DFT results

compound & space group & functional & result \\
\hline
aluminum tin sulfide (AlSnS$_{2}$) & R-3m, no. 166 & PET-OMAD-S (machine-learned potential) & volume of the unit cell (hexagonal axes) 249.7 Å³; number of atoms in the cell 12 \\
vanadium thallium sulfide (V$_{15}$TlS$_{2}$) & I4/mmm, no. 139 & r2SCAN & unit cell volume (Z = 4) 1061 Å³ \\